Calculated properties

crystal & space group & system & theory & remark & result \\
\hline
platinum disulfide & No. 186 & free-standing 2D crystal, 4 layers & rev-vdW-DF2 & doubtful & surface electron affinity χ 5.27 eV \\
Cr1 Cu4 Se4 & No. 121 & - & r²SCAN & - & phonon cut-off frequency ν$_{max}$ 278 cm-1; phonon band centre 146 cm-1; first-moment Debye temperature 279 K; widest gap in the phonon density of states 53 cm-1; zero-point energy correction 27.1 meV/atom; c$_{v}$ at 298 K 0.344 J g⁻¹ K⁻¹ \\
Co3 Ge1 Nb2 & No. 194 & - & r²SCAN & - & Fermi-level density of states 0.63 per eV per atom \\
Al1 In6 P6 Sb1 & No. 160 & - & PBEsol0 & - & computed energy gap 0.87 eV \\
beryllium telluride & No. 136 & - & r²SCAN & - & ratio of bulk modulus to shear modulus 2.03; v$_{l}$ 4.31 km s⁻¹; transverse elastic wave velocity v$_{t}$ 2.35 km s⁻¹; average sound velocity 2.62 km s⁻¹; Debye characteristic temperature 272 K; κ$_{L}$,min 0.61 W/m·K \\
AgSbTe2 & Amm2 & - & HSE & - & density of electronic states g(E) within roughly 0.2 eV on either side of the Fermi level 0.231 states/eV per atom; average Fermi velocity 6.804 10⁵ m/s; energy per atom referenced to the Cmmm structure 31.43 meV/atom \\
Cd2 Co2 La4 Zn1 & No. 6 & +3% biaxial strain in the (001) plane, other dimensions held & r²SCAN & - & mean NN distance 2.805 Å; shortest bond length from Cd to its first coordination sphere 3.065 Å; longest Cd–neighbour distance in the first coordination sphere 3.567 Å \\
orthorhombic lanthanum gallate & - & - & r2SCAN+rVV10 & - & formation enthalpy -3.04 eV per atom \\
Bi5 F1 O7 & No. 12 & - & r2SCAN+rVV10 & - & average Bi Bader charge 1.90 e; average O Bader charge -1.24 e; average F Bader charge -0.85 e \\
Sn2NiF6 & - & Pt substituting for Ni in a sheet, 1 in 4 & r²SCAN & - & a-axis length 5.942 Å; separation of the outermost nuclei along the surface normal 1.846 Å; ⟨d$_{NN}$⟩ (dopant site, 6-fold coordination) 2.220 Å; areal strain based on area per atom 2.756 % \\
Ni2 Pt1 Se4 & No. 2 & - & r²SCAN & - & interband imaginary permittivity ε″ at 3 eV 8.7; interband imaginary permittivity ε″ at 5 eV 6.4 \\
ordered Sn$_{0.125}$Ge$_{0.125}$Si$_{0.75}$ & No. 111 & - & PBEsol on HSE06 bands+SOC & doubtful & spherically averaged electron mobility μ$_{n}$ (300 K) 3112 cm²/(V s); electron mobility (⊥ c, 300 K) 2448 cm²/(V s); μ$_{e}$,∥c (300 K) 4440 cm²/(V s); μ$_{n}$ (∥ strain plane, avg., 300 K) 2448 cm²/(V s); 300 K electron mobility, perpendicular to the plane of strain 4440 cm²/(V s); one-third of the trace of the hole mobility tensor at 300 K 2172 cm²/(V s) \\
cubic perovskite lead manganite & - & - & r2SCAN+U & - & bare intraband plasma frequency ħω_p 3.29 eV; position of the lowest plasmon resonance 11.11 eV; solar absorptance of an opaque sample 65 %; visible light transmittance of a 10 nm film 74 %; ⟨ε$_{2}$^inter⟩ (800–2500 nm) 9.3 \\
Ca1 Cl8 Co2 K1 & No. 2 & - & r2SCAN+U+rVV10 & - & electric field gradient (EFG) V$_{zz}$ at potassium nuclei 0.64 ×10²¹ V/m²; K quadrupolar asymmetry parameter η$_{Q}$ 0.81; abs(C$_{Q}$) for K 0.933 MHz; highest nuclear quadrupole resonance frequency of potassium 0.515 MHz; electric field gradient (EFG) V$_{zz}$ at calcium nuclei 0.64 ×10²¹ V/m²; Ca quadrupolar asymmetry parameter η$_{Q}$ 0.80 \\
NaBaTiBiO6 & F-43m & +0.5% biaxial strain in the (001) plane & evGW0@r2SCAN & - & computed energy gap 2.68 eV \\
B2 Co2 La1 N1 & No. 139 & - & r²SCAN & - & cell volume per atom 11.0 A^3/atom \\
Ag1 Ca1 Si2 Zn1 & No. 119 & neutral silicon-on-zinc antisite defect, 25-atom cell, from the pure elements & r2SCAN-L & doubtful: it includes the strain energy of another functional's geometry & E$_{f}$ 1.26 eV \\
Lu1 Rb1 S2 & No. 166 & n-type conduction & r2SCAN+SOC & - & S (600 K, doping 1e+18 cm⁻³) -616 μV K⁻¹; S (600 K, doping 1e+19 cm⁻³) -419 μV K⁻¹; S (600 K, doping 1e+20 cm⁻³) -227 μV K⁻¹; S (600 K, doping 1e+21 cm⁻³) -78 μV K⁻¹ \\
Ag1 Au5 Ba8 & No. 82 & - & r²SCAN & - & density of states at the Fermi level with spin-orbit coupling 0.85 per eV per atom \\
Hf1 Ru1 Zn11 & No. 12 & - & r²SCAN & - & bare intraband plasma frequency ħω_p 3.89 eV; minimum principal-axis bare plasma energy ħω_p,min 3.55 eV; position of the lowest plasmon resonance 13.59 eV; Q$_{LSP}$ (−ε′/ε″) at 633 nm 0.08; solar absorptance of an opaque sample 38 %; visible light transmittance of a 10 nm film 21 % \\
Mn2 Ni3 Pt3 & No. 47 & - & r²SCAN & - & shear modulus μ 94.4 GPa; Young's modulus (Y) 244 GPa; transverse contraction ratio 0.29; ρ 13.7 g cm⁻³; bulk modulus of elasticity 197 GPa; universal anisotropy index (5G_V/G$_{R}$ + K$_{V}$/K$_{R}$ − 6) 0.87 \\
Ru$_{3}$(CO)$_{6}$Cl$_{6}$·8H$_{2}$O & No. 2 & - & r2SCAN+rVV10 & - & distance to the convex hull 42 meV/atom; cohesive energy per atom 4.32 eV per atom; ρ 2.48 g cm⁻³ \\
I2 O1 Tb2 & No. 166 & - & rev-vdW-DF2 & 4f levels left out & monolayer ionization potential 3.56 eV; computed bulk-to-monolayer band-gap widening 0.00 eV; work function difference ΔΦ between the two faces of a free-standing layer 0.00 eV \\
Ba2YBi2 & Ibam & - & r2SCAN+rVV10 & - & density of states at the Fermi level with spin-orbit coupling 0.37 per eV per atom \\
La3 Pd2 Rh1 & No. 65 & - & r²SCAN & - & nearest-neighbour bond length d(La–Rh) 3.05 Å; nearest-neighbour bond length d(La–Pd) 3.11 Å \\
Au1 Hf3 N1 & No. 221 & -2% biaxial strain in the (110) plane & r2SCAN+D3(BJ)-ATM & - & cell volume per atom 16.4 A^3/atom \\
yttrium dititanate & No. 36 & n-type conduction & r2SCAN+SOC & - & S (600 K, doping 1e+18 cm⁻³) -768 μV K⁻¹; S (600 K, doping 1e+19 cm⁻³) -570 μV K⁻¹; S (600 K, doping 1e+20 cm⁻³) -371 μV K⁻¹; S (600 K, doping 1e+21 cm⁻³) -168 μV K⁻¹ \\
Pt11 Sn12 Sr6 & No. 72 & - & r²SCAN & - & average Sr Bader charge 1.44 e; average Pt Bader charge -1.30 e; average Sn Bader charge 0.47 e \\
Au5 Ba1 Sn2 & No. 71 & - & r²SCAN & - & Re ε$_{r}$ at 633 nm wavelength -5.4; imaginary part of the dielectric constant at a wavelength of 633 nm 23 \\
Ti2Ta2In & I4/mmm & - & r²SCAN & - & nearest-neighbour bond length d(Ti–Ta) 2.82 Å; nearest-neighbour bond length d(Ti–In) 2.95 Å \\
Nb15 Ti1 & No. 221 & neutral niobium vacancy defect (site 4 of 4), 32-atom cell, Nb-rich & GGA-PBEsol & - & E$_{f}$ 2.66 eV \\
Au1 In1 & No. 141 & - & r²SCAN & without LO-TO splitting & highest optical phonon frequency at Γ 136 cm-1 \\